Computed values

formula  symmetry  functional  volume of the unit cell [Å³]  number of atoms in the cell  volume per atom [Å³]
LaYNb2O8  C2  GGA-PBEsol  307.3  24  12.80